First-principles data

r2SCAN gives orthorhombic Sr2LaNbN4 [Pmn21] a hole effective mass along the a axis of 1.3 mₑ, an effective mass of holes in the c direction of 2.2 mₑ and a hole eff. mass (b direction) of 32 mₑ.
r2SCAN predicts that triclinic Zn2(SO3)(SO4) [P-1] has a highest lattice vibrational frequency of 1306 cm-1, a maximum longitudinal phonon frequency at the Gamma point of 1306 cm-1, an average phonon frequency of 448 cm-1, a Debye characteristic temperature from the first moment of the phonon spectrum of 860 K, a max. phononic bandgap width of 118 cm-1 and a ZPE of 83.4 meV/atom.
r2SCAN predicts that cubic ScNiZn3 [Pm-3m] has a bulk modulus B0 of 109 GPa.
PBE0 gives a defect pair of a Sr dopant on a Zr site and a Sr dopant on a Zr site in monoclinic zirconia (remark: the host may rearrange around Sr_Zr–Sr_Zr(-2)) a (2-/4-) defect level above the top of the valence band of 2.46 eV.
r2SCAN+U+rVV10 gives orthorhombic MnSO3·3H2O [P212121] a maximum integrated spin magnetization within an atomic sphere of 4.27 μB and an energy by which the best altermagnetic configuration is favored over the best non-altermagnetic one of -0.2 meV per magnetic atom.
r2SCAN+U predicts that tetragonal CaVF4 [I41md] has an E_form of -3.57 eV/atom.
HSE06 gives triclinic SrCl4 [P-1] a calculated band gap Eg of 4.03 eV.
PBEsol gives HfSn2SiO8 [I-4m2] a lowest zone-centre optic mode frequency (negative when imaginary) of 91.21 cm-1, a direction-averaged optical dielectric constant of 4.498, a κl,avg (300 K) of 2.568 W/m-K, a lattice contribution to the thermal conductivity normal to the c axis at room temperature of 2.628 W/m-K, a lattice thermal conductivity in the c direction at room temperature of 2.448 W/m-K and a mean phonon thermal conductivity κph at room temperature, excluding phonon-isotope scattering of 2.574 W/m-K.
r2SCAN+rVV10 predicts that monoclinic Rb2Ag2NpSe4 [C2/m] has a conduction-band density-of-states effective mass of 6.4 mₑ, an effective DOS Nc (T = 300 K) of 4.1e+20 per cm³, a ΔE to next CB (same spin) of 0.01 eV, a hole effective mass of 1.1 mₑ, a density-of-states mass md* for holes of 2.6 mₑ and an effective valence band density of states (300 K) of 1.1e+20 per cm³.
r2SCAN gives tetragonal HfZrV2As2 [I4mm] a mean Bader effective charge QB of Hf of 1.33 e, a mean Bader effective charge QB of Zr of 1.34 e, a mean Bader effective charge QB of V of 0.51 e and a mean Bader effective charge QB of As of -1.85 e.
r2SCAN gives tetragonal CaCo2Ge2 [I4/mmm] a mean Bader effective charge QB of Ca of 1.40 e, a mean Bader effective charge QB of Co of -0.23 e and a mean Bader effective charge QB of Ge of -0.47 e.
r2SCAN gives YCuSc4S8 [R3m] a wavenumber of the most intense Raman band of 350 cm-1, an integrated intensity of the strongest Raman line as a percentage of the total of 25, a scattering efficiency per unit path length and solid angle of the strongest Raman peak of 2100 ×10⁻⁹ per cm per sr, a Raman efficiency summed over all modes of 8700 ×10⁻⁹ per cm per sr and an average electronic dielectric constant of 7.07.